Simulation summary

* rhombohedral Nb₅Ta₃Al₈Sr₁₆O₄₈ [R-3m]: Meep, on r2SCAN with the gap of HSE06 wire-grid extinction ratio (ER) at λ = 193 nm 41.3 dB, pass-axis transmittance of the wire grid at 193 nm 26 %
* trigonal Al₂CaC₂ [P-3m1], gap: HSE06, wavelength: 193, period: 100, width: 30, height: 150: an index that was given by hand (remark: with an index that was given by hand) wire-grid extinction ratio (ER) at λ = 193 nm 41.8 dB, pass-axis transmittance of the wire grid at 193 nm 27 %, 193 nm refractive index (RI) of the film 2.28, k_film(193 nm) 1.10
* orthorhombic CrHfSi [Pnma]: Meep, on r2SCAN wire-grid extinction ratio (ER) at λ = 193 nm 26.6 dB, pass-axis transmittance of the wire grid at 193 nm 28 %
* Ba2Zn [I4/mmm]: Meep, on r2SCAN wire-grid extinction ratio (ER) at λ = 193 nm -3.6 dB, pass-axis transmittance of the wire grid at 193 nm 9 %
* monoclinic In₂Cu₂La [C2/m], gap: HSE06, wavelength: 193, period: 100, width: 30, height: 150: Meep, on PBEsol wire-grid extinction ratio (ER) at λ = 193 nm 10.3 dB, pass-axis transmittance of the wire grid at 193 nm 26 %
* chalcopyrite-type CuPN₂: Meep, on r2SCAN+rVV10 with the gap of HSE06 wire-grid extinction ratio (ER) at λ = 193 nm 33.9 dB, pass-axis transmittance of the wire grid at 193 nm 22 %